Calculated properties

DFT (r2SCAN) predicts that Ho3GaS6 (space group Cmc21, #36) has a strongest infrared line of 210 cm-1, a strongest infrared line's intensity of 780 km/mol, a total infrared intensity of 4110 km/mol and a highest polar longitudinal frequency of 384 cm-1. DFT (PBEsol) gives YGa2Ge2 (space group I4/mmm, #139) a lowest optical phonon at the zone centre (negative if imaginary) of -29.93 cm⁻¹. r2SCAN+U+rVV10 gives Cs2VBr5Cl (space group Fmm2, #42) a net moment of 0.11 μB/atom. r2SCAN+U predicts that Co2Pd2O7 (space group Fd-3m, #227) (at 300 K) (remark: metallic, and in good metals electrons carry most of the heat; the lattice part leaves out scattering by electrons, so may be too high) has a lattice thermal conductivity of 6.9 W/(m K), an isotopically pure lattice thermal conductivity of 6.9 W/(m K), a lattice thermal conductivity in 100 nm grains of 5.0 W/(m K), a lattice thermal diffusivity of 2.2 mm²/s, an isochoric heat capacity of 3.08 MJ/(m³ K) and a heat capacity weighted anharmonic linewidth percent of frequency of 2.6. hybrid DFT (HSE06) predicts that Ca2YBiO6 (space group R-3, #148) has a calculated least direct gap of 4.20 eV, a calculated band gap with spin-orbit coupling of 3.98 eV and a calculated least direct gap with spin-orbit coupling of 4.23 eV. rVV10 gives neutral V_Bi in CaCu2Bi2O4Se2 (space group I4/mmm, #139) (33-atom cell) a density of states within about 0.4 eV of the Fermi level of 0.809 states/eV per atom. SevenNet-l3i5 (machine-learned potential) predicts that Sc6SnGeSe4 (space group C2/m, #12) has an energy of formation of -1.33 eV/atom. r2SCAN with spin–orbit coupling gives Ta2Mn3Co (space group R-3m) a magnetic anisotropy constant of 9.32 MJ/m³, a magnetic anisotropy energy of 1.2 meV per magnetic atom, a magnetic anisotropy field of 22 T, a magnetic hardness parameter of 3.23, a bound on the energy product of 223 kJ/m³ and a spin magnetisation of 1.06 T. DFT (r2SCAN) predicts that SrMgAuZn2 (space group Imm2, #44) has a quadrupole coupling size (Mg) of 2.33 MHz and a highest NQR line (Mg) of 0.630 MHz. r2SCAN+rVV10 predicts that RbLi2AcSb2 (space group P-3m1, #164) has a hole mass (in the ab plane) of 0.33 m_e and a hole mass (along c) of 2.6 m_e. DFT (r2SCAN) gives PbZrGeO5 (space group C2/c, #15) a mean electron mass of 1.10 m_e. DFT (r2SCAN) gives MgPdIn3 (space group P21/c, #14) a mean Bader charge (Mg) of 1.55 e, a mean Bader charge (Pd) of -1.24 e and a mean Bader charge (In) of -0.10 e. r2SCAN+rVV10 with HSE06 band edges gives cubic KZnF3(110) on an orthorhombic SiB3(110) substrate a valence offset (film less substrate) of -4.28 eV and a conduction offset (film less substrate) of -0.0875 eV. DFT (r2SCAN) gives Zr5AgSb3 (space group P63/mcm, #193) a density of 7.99 g/cm³, an energy above competing phases of -13 meV/atom, a cohesive energy of 5.04 eV/atom and a states at Fermi level of 0.49 per eV per atom. DFT (r2SCAN) predicts that Ba3LaAl8 (space group R3m, #160) has a calculated band gap of 0.00 eV. DFT (r2SCAN) predicts that the (331) surface plane of TiMoTc2 (space group Fm-3m, #225) has a surface energy of 3.22 J/m2. EAM (force field) gives Au7Ni3 (space group C2/m, #12) (remark: without LO-TO splitting) a top optical phonon of 173 cm-1. DFT (r2SCAN) predicts that Li5NCl2 (space group R-3m, #166) has a volume of 13.4 Å³/atom. r2SCAN+rVV10 predicts that GeSi2As3 (space group C2/m, #12) has a mean Bader basin volume (Ge) of 19.7 Å³, a mean Bader basin volume (Si) of 15.2 Å³ and a mean Bader basin volume (As) of 29.7 Å³. DFT (PBEsol) gives In2Al2NAs3 (space group P-4m2, #115) a lowest optical phonon at the zone centre (negative if imaginary) of 55.97 cm⁻¹. DFT (r2SCAN) predicts that BaHgO2 (space group R-3m, #166) has an electron Frohlich coupling of 2.83, an electron polaron binding of 101 meV, an electron polaron mass of 1.1 m_e, a hole Frohlich coupling of 4.46, a hole polaron binding of 164 meV and a mean longitudinal polar phonon of 35 meV. DFT (r2SCAN) predicts that La2Rh2AsPO2 (space group P4mm, #99) has an electrons per atom (filled shells, La 5d) of 1.4, a band centre from the Fermi level (filled shells, La 5d) of -4.46 eV, an electrons per atom (filled shells, La 4f) of 0.2, a band centre from the Fermi level (filled shells, La 4f) of -3.62 eV, an electrons per atom (filled shells, Rh 4d) of 8.2 and a band centre from the Fermi level (filled shells, Rh 4d) of -3.55 eV. hybrid DFT (HSE06) gives Eu2Nb2O7 (space group C2/m, #12) a calculated band gap of 1.22 eV. DFT (r2SCAN) predicts that Pt3Cd2Cu (space group P-3m1) (on the lattice of Pt3Ag2Cu) has a lowest optical phonon at the zone centre (negative if imaginary) of 32.36 cm⁻¹. PBEsol with spin–orbit coupling predicts that BaIrCuAl5 (space group Imm2) has a resistivity at 300 K (a) of 12 μΩ cm, a resistivity at 300 K (b) of 29 μΩ cm and a resistivity at 300 K (c) of 24 μΩ cm. DFT (r2SCAN) gives KSc2Hf3B8O2 (space group P-3m1) a shear modulus of 120 GPa and a Young's modulus of 296 GPa. r2SCAN+rVV10 predicts that C11H15NO2 (space group P21, #4) has a calculated band gap of 3.41 eV. HSE06 with spin–orbit coupling gives electrons in Ba8SrB6N12 (space group Pm-3m) a Seebeck coefficient at 300 K (doping 1e+18 per cm³) of -380 μV/K, a Seebeck coefficient at 300 K (doping 1e+19 per cm³) of -194 μV/K, a Seebeck coefficient at 300 K (doping 1e+20 per cm³) of -76 μV/K and a Seebeck coefficient at 300 K (doping 1e+21 per cm³) of -49 μV/K. hybrid DFT (HSE06) gives Ba4Ag3AuSb4 (space group C2) a calculated band gap of 0.45 eV. DFT (r2SCAN) gives Rb2CuMgF6 (space group P4/mmm, #123) a net moment of 0.10 μB/atom. r2SCAN+rVV10 predicts that Sr2MgAs2 (space group Cmc21, #36) has an energy above hull of 0.0 meV/atom, a cohesive energy of 3.65 eV/atom and a density of 4.07 g/cm³. r2SCAN+U+rVV10 predicts that Fe2I5Br (space group P1, #1) has an energy above hull of 131 meV/atom, a density of 4.49 g/cm³ and a formation energy with spin-orbit coupling of -0.262 eV/atom.